DFT results

TlVHCl6 [P1]
functional: r²SCAN+U+rVV10
μ0M: 0.051 T

tetragonal ZnNb₂Ti [P4/mmm]
functional: r2SCAN meta-GGA
energy width ΔE of the hyperbolic window: 0.00 eV
mean ε2 over 800–2500 nm (interband only, no Drude term): 55

orthorhombic GaMnNb [Imma]
functional: r2SCAN meta-GGA
modulus of rigidity (G): 103 GPa
Young's modulus of elasticity: 248 GPa
ν: 0.21
density ρ: 7.95 g/cm3
incompressibility K: 142 GPa
universal anisotropy index A^U: 0.02

Lu₃Al₅O₁₂ garnet
functional: r2SCAN meta-GGA
energy separation ΔE to the next valence band: 0.00 eV